Computed values

Calculations on CsZnMnCl5 (space group C2/c) with r2SCAN+U+rVV10 yield a cell volume per atom of 28 A^3/atom.
With r²SCAN, we obtain for monoclinic MgSeO3·2H2O (space group #14) (at T = 300 K) a lattice thermal conductivity κ_L for 100 nm grains of 2.2 W/(m K), a lattice contribution to the thermal diffusivity of 1.1 mm²/s and a volumetric specific heat at constant volume of 2.46 MJ/(m³ K).
Calculations on triclinic intermetallic Pt7Ni4 (space group #2) (ε_biax = +2% in the (010) plane, all other strains zero) with r²SCAN yield a magnetic moment per atom of 0.6 μB/atom.
Calculations on a (10-2) slab of monoclinic SrBON (space group #14) (terminated by O over B, from the bulk band edges) with r²SCAN yield a surface electron affinity of 0.9 eV.
Calculations on Te vacancy in Mg2Cd3TeS4 (space group I-4m2) with r2SCAN+rVV10 with HSE06 band edges yield a zero-phonon line for hole capture in charge state -1 of 1.07 eV, an E_rel (h⁺ capture at q = -1) of 0.42 eV, an average phonon energy ⟨ħω⟩ for hole trapping at a defect of charge -1 of 23 meV, a classical barrier for nonradiative hole capture in charge state -1 of 0.25 eV, an emission maximum assuming radiative hole capture by a center of charge -1 of 0.65 eV and an emission linewidth at 300 K for hole capture by the -1 charge state of 0.36 eV.
Calculations on orthorhombic intermetallic SrMgAl2 (space group #63) with r²SCAN yield a partial DOS of Sr 4d states at E_F per eV and Sr atom of 0.53 and a partial DOS of Al 3p states at E_F per eV and Al atom of 0.40.
Calculations on KBaGdWO6 (space group F-43m) with r²SCAN yield a site-averaged Gd spin moment (incl. induced contributions) of 7 μ_B.
With r2SCAN+D3(BJ), we obtain for trigonal HgMg5S3Se3 (space group #156) a cell volume per atom of 25 A^3/atom.
Calculations on C9H6N2O2S (space group P-1) with HSE06 yield a theoretical E_g of 3.0 eV.
Calculations on C4H16Cl2N2O10 (space group P21/c) with HSE06 yield a theoretical E_g of 7.9 eV.
With PBEsol, we obtain for Ga2PAs (space group P21/m) a heat of formation of -0.2 eV atom⁻¹.
With PBEsol, we obtain for rhombohedral PbGeSi6 (space group #160) a cell volume per atom of 22 A^3/atom.